Q: What does PET-OMat-S (machine-learned potential) give for a substitutional Sb impurity at the Te site (next to 2 Cd and 2 Zn) in orthorhombic CdZn₃Se₂Te₂ (space group Amm2, orthorhombic) (1 in 8)?
A: The substitution energy is 1.45 eV.

Task: estimate the PET-OMat-S (machine-learned potential) result for a substitutional Cl impurity at the S site (site 1 of 6) in monoclinic LaYb₃S₆ (space group P2₁/m, monoclinic) (1 in 24).
Answer: substitution energy -0.45 eV